First-principles data

Formula, Symmetry, System, Method, Remark, Result
Ni2ZnAl, "P4/mmm, No. 123", -, r2SCAN, -, electron-phonon coupling parameter λep 0.27; proportion of the total e-ph coupling strength λ carried by the three lowest-lying branches 52 %; critical temperature for superconductivity 0.00 K; Tc (anisotropic) 0.00 K; γ (with electron-phonon mass enhancement) 5.8 mJ/(K² mol of formula units); total DOS at the Fermi level (both spins) 0.49 per eV per atom
C10H6Cl6N2Zn, P-4b2, -, r2SCAN+rVV10, -, Zn-site Vzz -3.86 ×10²¹ V/m²; EFG asymmetry (Zn) 0.31; unsigned quadrupole coupling constant (QCC) of Zn 11.4 MHz; position of the highest-frequency peak in the zinc NQR spectrum 3.35 MHz; N-site Vzz -6.85 ×10²¹ V/m²; EFG asymmetry (N) 0.19
FeIn2S4, "I-42m, No. 121", T = 300 K, r2SCAN+rVV10, -, median mean free path of heat carriers 91 nm; median group velocity vg of the heat carriers 2.2 km s⁻¹; τ_median of heat-conducting phonons 37 ps
Ba6PtS5, "C2/m, No. 12", -, r2SCAN+rVV10, -, theoretical hydrostatic deformation potential of the lowest direct gap (dE/d ln V) 0.80 eV; incompressibility K 45.9 GPa
Sr2Pd3CuGe4, "P-4m2, No. 115", -, r2SCAN, -, high-energy cut-off of the phonon spectrum 25 meV
LiGeTaO5, "P2_1/c, No. 14", -, r2SCAN, -, E above hull 5 meV atom⁻¹; cohesion energy 5.97 eV/atom; density ρ 5.63 g/cm3; SOC-corrected formation energy -2.516 eV/atom
WS2, P63/mmc, "Ti migration by the interstitial mechanism, bulk 2H, charge +2, unpaired electrons: 2", r2SCAN, "r2SCAN's barrier changed by -0.15 eV from the smaller supercell to the larger, so it may not be converged in the cell's size", barrier to migration along the (0 0 1) plane 1.04 eV
Ba2PtGa, "P2_1/m, No. 11", -, r2SCAN, -, elastic stiffness C46 -0.6 GPa
ordered YSe0.75S0.25, "Cmmm, No. 65", -, r2SCAN, -, daylight transmission at 10 nm thickness 63 %; spectral width of the hyperbolic regime 0.00 eV; absorptive part ε2 of the interband dielectric function averaged from 800 to 2500 nm 27
a-Ta0.78Si0.22Ox, -, -, r2SCAN+rVV10, a learned potential made the glass, density ρ 6.44 g/cm3
VCrP, "Ima2, No. 46", -, r2SCAN, -, density ρ 6.23 g/cm3
Ca5TaN5, "Pbcm, No. 57", T = 600 K, r2SCAN, -, phonon thermal conductivity 2.3 W/mK; isotopically pure lattice thermal conductivity 2.3 W/mK; lattice thermal conductivity at a crystallite size of 100 nm 2.0 W/mK; phonon thermal diffusivity Dph 0.96 mm²/s; isochoric heat capacity per unit volume 2.40 MJ/(m³ K); mode-heat-capacity-weighted average anharmonic linewidth as a percentage of frequency 4.3
PtCu2Zn3, "P-3m1, No. 164", -, r2SCAN, -, CIELAB lightness 89; CIELAB a* 4; b* 27; colour coordinate C* (CIELAB) 27
La2Rh2Ge, C2/c, -, r2SCAN, -, elastic stiffness C11 122 GPa; elastic stiffness C12 84.2 GPa; elastic stiffness C13 67.5 GPa; elastic stiffness C22 124 GPa; elastic stiffness C23 87.5 GPa; elastic stiffness C33 129 GPa
Y6ZrS8, Fm-3m, -, r2SCAN, -, elastic stiffness C11 215 GPa; elastic stiffness C12 25.6 GPa; elastic stiffness C44 32.0 GPa
chalcopyrite CdSnAs2, -, "biaxially strained by -1.5% in the (100) plane, cell otherwise fixed", r2SCAN, -, strain energy 4.979 meV atom⁻¹; mean in-plane stress σ∥ (positive = tensile) -1.930 GPa